Simulation summary

Q: What does r2SCAN+U give for Ni2O6Sr3 (I4/mmm)?
A: The energy above hull is 55 meV/atom, the states at Fermi level is 0.28 per eV per atom, the unenhanced Sommerfeld coefficient is 7.3 mJ/(mol K²) and the density is 5.43 g/cm³.

Task: estimate the r²SCAN result for Al2In3La3 (Cmcm).
Answer: energy above hull 26 meV/atom, cohesive energy 3.87 eV/atom, states at Fermi level 0.33 per eV per atom, unenhanced Sommerfeld coefficient 6.16 mJ/(mol K²) and density 6.09 g/cm³

Task: estimate the r²SCAN result for B4NiPr (I4/mmm).
Answer: energy above hull 0.0 meV/atom, states at Fermi level 0.31 per eV per atom, unenhanced Sommerfeld coefficient 4.44 mJ/(mol K²) and density 6.28 g/cm³

Q: What does r²SCAN give for Ru2Zn6Ge (C2/m)?
A: The energy above hull is 97 meV/atom, the cohesive energy is 2.91 eV/atom, the states at Fermi level is 0.39 per eV per atom, the unenhanced Sommerfeld coefficient is 8.28 mJ/(mol K²) and the density is 8.90 g/cm³.

Q: What does r²SCAN give for ScTa4B6 (Cmmm)?
A: The energy above hull is 0.0 meV/atom, the cohesive energy is 7.53 eV/atom, the states at Fermi level is 0.17 per eV per atom, the unenhanced Sommerfeld coefficient is 4.4 mJ/(mol K²), the density is 11.63 g/cm³ and the formation energy with spin-orbit coupling is -0.897 eV/atom.

Task: estimate the r²SCAN result for AsS2Sc6Se3 (C2/m).
Answer: energy above hull 32 meV/atom, cohesive energy 5.28 eV/atom, states at Fermi level 0.47 per eV per atom, unenhanced Sommerfeld coefficient 13.2 mJ/(mol K²) and density 4.58 g/cm³

Task: estimate the r²SCAN result for La2Au2In3 (C2/m).
Answer: energy above hull 68 meV/atom, cohesive energy 3.84 eV/atom, states at Fermi level 0.66 per eV per atom, unenhanced Sommerfeld coefficient 10.92 mJ/(mol K²), density 9.49 g/cm³ and formation energy with spin-orbit coupling -0.730 eV/atom

Q: What does r²SCAN give for ScSi2 (Cmcm)?
A: The energy above hull is 73 meV/atom, the cohesive energy is 4.96 eV/atom, the states at Fermi level is 0.35 per eV per atom, the unenhanced Sommerfeld coefficient is 2.46 mJ/(mol K²) and the density is 3.32 g/cm³.